Calculated properties

| Compound | Symmetry | Functional | Distance between the two spins' valence tops [eV] | Distance between the two spins' conduction bottoms [eV] | Quasiparticle weight at valence top | Quasiparticle weight at conduction bottom |
|---|---|---|---|---|---|---|
| CrMgO<sub>4</sub>V | Imma | GW (G₀W₀@r2SCAN) | 1.03 | 1.00 | 0.62 | 0.63 |